DFT results

crystal	space group	theory	−ΔE_RPA for O₂ uptake [eV per molecule]
ZrMgN₂	I4₁/amd	the RPA on a reaction (on r2SCAN's orbitals)	7.81